{"compound": "YAgGe2S4", "space_group": "P2/m", "method": "r²SCAN", "cell volume V [Å³]": 165.7, "number of atoms in the cell": 8, "volume per atom [Å³]": 20.71}
{"compound": "Ge3Se5F2", "space_group": "P21", "method": "HSE06+D3", "cell volume V (Z = 4) [Å³]": 957.2}
{"compound": "LuTiGe", "space_group": "P4/nmm", "method": "GGA-PBEsol", "cell volume V (6 atoms) [Å³]": 115.7}
{"compound": "B1 ZnSe", "method": "PET-MAD-S 1.6 (machine-learned potential)", "cell volume V (Z = 4) [Å³]": 150.2}